Within r2SCAN+rVV10, LaYSbTe (R3m) is found to have a mean Bader charge (La) of 1.53 e, a mean Bader charge (Y) of 1.72 e, a mean Bader charge (Sb) of -1.79 e and a mean Bader charge (Te) of -1.45 e.
Within r2SCAN meta-GGA, SmIr2Ge2 (P4/nmm) is found to have a mean Bader charge (Sm) of 1.70 e, a mean Bader charge (Ir) of -1.15 e and a mean Bader charge (Ge) of 0.30 e.
WO2(TeO3) (Cc) was studied in r2SCAN meta-GGA, where its mean Bader charge (W) equals 3.14 e, its mean Bader charge (Te) equals 2.53 e and its mean Bader charge (O) equals -1.14 e.
Within r2SCAN meta-GGA, CrAs3 (Im-3) is found to have a mean Bader charge (Cr) of 1.01 e and a mean Bader charge (As) of -0.34 e.
Within r2SCAN meta-GGA, TiV2W5 (I4/mmm) is found to have a mean Bader charge (Ti) of 1.19 e, a mean Bader charge (V) of 0.77 e and a mean Bader charge (W) of -0.55 e.
Within r2SCAN meta-GGA, Hf7As4 (C2/m) is found to have a mean Bader charge (Hf) of 1.04 e and a mean Bader charge (As) of -1.83 e.
Within r2SCAN+U, TlW2MoO8 (P-3m1) is found to have a mean Bader charge (Tl) of 0.87 e, a mean Bader charge (W) of 3.01 e, a mean Bader charge (Mo) of 2.17 e and a mean Bader charge (O) of -1.13 e.
Within r2SCAN meta-GGA, Li4Er3TmS8 (R-3m) is found to have a mean Bader charge (Li) of 0.91 e, a mean Bader charge (Er) of 1.96 e, a mean Bader charge (Tm) of 1.97 e and a mean Bader charge (S) of -1.44 e.